Computed values

Within HSE06 hybrid DFT, W₃Ti (Pmm2) is found to have a unit cell volume of 128.3 Å³ and a number of atoms in the cell of 8. Within GGA-PBEsol, lithium metathioborate (I4̄2d) is found to have a unit cell volume of 231.8 Å³ and a number of atoms in the cell of 16. RbLaTi₂S₆ (P4/mmm) was studied in SevenNet-l3i5 (machine-learned potential), where its unit cell volume equals 221.8 Å³, its number of formula units Z equals 1 and its volume per atom equals 22.18 Å³. C₁₃H₁₈N₈ (P1̄) was studied in r2SCAN+rVV10, where its unit cell volume equals 663.0 Å³ and its number of formula units Z equals 2. Within r2SCAN+D3(BJ), AgNCO (Cmcm) is found to have a unit cell volume (Z = 4) of 234.6 Å³ and a volume per atom of 14.66 Å³. ZrTa₈AlC₆ (P6̄m2) was studied in GGA-PBEsol, where its unit-cell volume equals 208.5 Å³ and its number of atoms in the cell equals 16. Cs₂SnBr₅Cl (I4mm) was studied in GGA-PBEsol, where its conventional cell volume equals 620.2 Å³ and its number of formula units Z equals 2. SnSiO4 (Cmmm) was studied in PET-MAD-S 1.6 (machine-learned potential), where its volume of the unit cell (12 atoms) equals 118.5 Å³ and its volume per atom equals 9.875 Å³.